First-principles data

NbMo (space group Cmmm) was studied in PBEsol, where its unit cell volume equals 65.05 Å³ and its number of formula units Z equals 2. IrTaO4 (space group I41md) was studied in r2SCAN, where its unit cell volume equals 272.4 Å³ and its number of formula units Z equals 4. Ni2PdSnO5 (space group Pmm2) was studied in r2SCAN+U+rVV10, where its unit cell volume equals 104.3 Å³, its number of atoms in the cell equals 9 and its volume per atom equals 11.59 Å³. Within r2SCAN+rVV10, Sc2SbTe3 (space group C2/m) is found to have a unit cell volume (Z = 24) of 4283 Å³. Within vdW-DF-cx, potassium gallium hydride (space group F-43m) is found to have a unit cell volume (24 atoms) of 388.6 Å³. Within r2SCAN, Mg2CuGaSe4 (space group I-42m) is found to have a unit cell volume (Z = 2) of 384.2 Å³. Cd5STe4 (space group I-4m2) was studied in Stillinger-Weber (force field), where its unit cell volume equals 640.2 Å³ and its number of formula units Z equals 2. Ruddlesden–Popper K2La2Ti3O10 was studied in r2SCAN, where its unit cell volume (Z = 2) equals 447.8 Å³. kesterite copper zinc germanium selenide was studied in vdW-DF3-opt2, where its unit cell volume (16 atoms) equals 353.3 Å³. Within r2SCAN, InAl2Sb3 (space group Cc) is found to have a unit cell volume (Z = 4) of 748.6 Å³. Within LDA, NbOI2 (space group C2) (remark: doubtful) is found to have a unit cell volume of 412.6 Å³ and a number of atoms in the cell of 16. ThNiSi (space group I41md) was studied in r2SCAN, where its unit cell volume (Z = 4) equals 232.8 Å³.